Calculated properties

r2SCAN+rVV10 gives a neutral Se monovacancy in 1T-VSe₂ in P-3m1, no. 164 (Se-rich conditions) a formation energy of 0.98 eV.
r2SCAN gives SrRhPb in C2/m, no. 12 an EFG tensor eigenvalue Vzz for Pb of 42.1 ×10²¹ V/m² and an EFG asymmetry (Pb) of 0.62.